Simulation summary

formula  symmetry  functional  cell volume (Z = 1) [Å³]
Hf6PtSb2  P-62m  DFT (r2SCAN)  190.4